{"compound": "In2PdSr2", "space_group": "C2/m, No. 12", "method": "PBEsol", "conventional cell volume [Å³]": 573.9, "number of formula units Z": 4}